Simulation summary

DFT (r2SCAN) run on Sc4IrCu3 (space group R-3m) finished: Sc 3d orbital occupancy per atom = 1.9, occupied Sc 3d band centre relative to EF = -2.20 eV, Ir 5d orbital occupancy per atom = 8.1, occupied Ir 5d band centre relative to EF = -3.01 eV, Cu 3d orbital occupancy per atom = 9.7, occupied Cu 3d band centre relative to EF = -3.35 eV
r2SCAN+rVV10 run on Sr8Sb5I (space group I-4) finished: Sb 5s orbital occupancy per atom = 1.8, VBM-referenced center of mass of the occupied Sb 5s partial DOS = -8.10 eV, Sb 5p orbital occupancy per atom = 5.0, VBM-referenced center of mass of the occupied Sb 5p partial DOS = -1.22 eV, I 5p orbital occupancy per atom = 5.7, VBM-referenced center of mass of the occupied I 5p partial DOS = -4.69 eV